DFT results

At the DFT (r2SCAN) level, CHfNW in P3m1 shows a unit cell volume (4 atoms) of 44.71 Å³. According to MACE-MPA-0 (machine-learned potential), Ga2AlP3 in Cm has a unit cell volume (Z = 4) of 503.1 Å³. At the SevenNet-l3i5 (machine-learned potential) level, LuO4Ta in P2/c shows a unit cell volume (12 atoms) of 151.2 Å³. At the r2SCAN+rVV10 level, GaInLi2Mg8O12 in C2/m shows a unit cell volume of 445.4 Å³ and a number of formula units Z of 2. According to DFT (LDA), LiNbPtCd in F-43m has a unit cell volume of 244.0 Å³ and a number of atoms in the cell of 16. According to DFT (r2SCAN), zinc-blende SnTe has a unit cell volume of 368.3 Å³, a number of atoms in the cell of 8 and a volume per atom of 46.04 Å³. According to SCAN, Cu2Te2Tl in I4/mmm has a unit cell volume of 243.6 Å³, a number of formula units Z of 2 and a volume per atom of 24.36 Å³. According to DFT-PBE, AuNa3O in Pm-3m has a unit cell volume (Z = 1) of 98.62 Å³. At the r2SCAN+SOC level, AuInPtSr in R3m shows a unit cell volume (hexagonal axes, 12 atoms) of 295.6 Å³. According to MACE-MPA-0 (machine-learned potential), Al4CoNi in I422 has a unit cell volume (Z = 2) of 166.4 Å³. At the DFT (r2SCAN) level, BaH6Y3 in P4mm shows a unit cell volume of 323.2 Å³ and a number of atoms in the cell of 20. According to PBE+U, CoCs3O3 in P21/c has a unit cell volume of 718.8 Å³ and a number of formula units Z of 4. According to DFT (r2SCAN), Li7O8RbSi2 in C2/m has a unit cell volume of 763.2 Å³ and a number of atoms in the cell of 72. According to r2SCAN+rVV10, Cd3SSe2 in Cc has a unit cell volume of 653.0 Å³, a number of formula units Z of 4 and a volume per atom of 27.21 Å³. According to PET-OMat-S (machine-learned potential), Ti in Fm-3m has a unit cell volume of 68.93 Å³, a number of atoms in the cell of 4 and a volume per atom of 17.23 Å³. At the PBEsol+D3(BJ) level, Cs6OTe2 in P-3m1 shows a unit cell volume (Z = 1) of 341.7 Å³ and a volume per atom of 37.96 Å³. At the r2SCAN+D3(BJ) level, NaK2Cl3 in I4/mmm shows a unit cell volume of 330.7 Å³, a number of formula units Z of 2 and a volume per atom of 27.55 Å³. At the HSE06+D3 level, ClNbS3W in P3m1 shows a unit cell volume (6 atoms) of 104.6 Å³ and a volume per atom of 17.44 Å³. According to MACE-MPA-0 (machine-learned potential), Hf3Sc5In in Imm2 has a unit cell volume (Z = 2) of 412.0 Å³. According to DFT-PBEsol, O3PbRu in Pm-3m has a unit cell volume of 60.61 Å³, a number of atoms in the cell of 5 and a volume per atom of 12.12 Å³. According to r2SCAN+U, tetragonal CoLa2O4 in I4/mmm has a unit cell volume (14 atoms) of 191.8 Å³. At the DFT-PBEsol level, CuRh2Zr3 in P4/mmm shows a unit cell volume (6 atoms) of 102.6 Å³. According to r2SCAN+rVV10, C14H19N in P-1 has a unit cell volume (Z = 2) of 520.9 Å³. According to DFT (r2SCAN), MgCoGa5 in P4/mmm has a unit cell volume (7 atoms) of 111.9 Å³ and a volume per atom of 15.98 Å³. According to DFT (r2SCAN), C6Cr2Te4Zr in P-3m1 has a unit cell volume of 260.7 Å³ and a number of formula units Z of 1. At the PET-OMat-S (machine-learned potential) level, Sn5SSe2Te2 in Cm shows a unit cell volume of 590.7 Å³ and a number of atoms in the cell of 20. At the r2SCAN+rVV10 level, AgLiTe in P63mc shows a unit cell volume of 136.0 Å³ and a number of atoms in the cell of 6. According to hybrid DFT (HSE06), Cs3Bi2Cl6F3 in P-3m1 has a unit cell volume (Z = 1) of 429.4 Å³. According to DFT (LDA), Al2S5Zn2 in P-3m1 has a unit cell volume of 149.1 Å³ and a number of atoms in the cell of 9. At the DFT (r2SCAN) level, BaMn2PSb in I4mm shows a unit cell volume (10 atoms) of 245.6 Å³ and a volume per atom of 24.56 Å³. According to DFT (r2SCAN), Ge4Ni2PdPt in Pm has a unit cell volume of 119.2 Å³, a number of atoms in the cell of 8 and a volume per atom of 14.90 Å³. According to DFT (r2SCAN), AlIr4Ta3 in P4/mmm has a unit cell volume of 122.2 Å³ and a number of formula units Z of 1.